Calculated properties

## Zn3CdSSeTe2 [Cm]
PBEsol results
volume of the conventional unit cell: 408.5 Å³
number of formula units Z: 2
volume per atom: 25.53 Å³

## Y2CoGa3 [Cm]
r²SCAN results
volume of the conventional unit cell: 227.9 Å³
number of atoms in the cell: 12